Simulation summary

ScAlO3 (P63/mmc) was studied in G₀W₀@r²SCAN, where its calculated lowest direct energy gap at the G0W0 level including spin–orbit interaction equals 7.32 eV and its calculated minimum direct gap minus fundamental gap from G0W0 with spin-orbit coupling equals 0.21 eV.

Within G₀W₀@r²SCAN (with r²SCAN's spin-orbit coupling added), Bi5As11O23 (P1) is found to have a calculated lowest direct energy gap at the G0W0 level including spin–orbit interaction of 3.47 eV and a calculated minimum direct gap minus fundamental gap from G0W0 with spin-orbit coupling of 0.06 eV.

Within G₀W₀@r²SCAN (with r²SCAN's spin-orbit coupling added), ZnPtS2 (P4_2/mmc) is found to have a calculated lowest direct energy gap at the G0W0 level including spin–orbit interaction of 2.49 eV and a calculated minimum direct gap minus fundamental gap from G0W0 with spin-orbit coupling of 0.75 eV.

hexagonal YGaO3 (P63cm) was studied in G₀W₀@r²SCAN (with r²SCAN's spin-orbit coupling added), where its calculated lowest direct energy gap at the G0W0 level including spin–orbit interaction equals 5.36 eV and its calculated minimum direct gap minus fundamental gap from G0W0 with spin-orbit coupling equals 0.00 eV.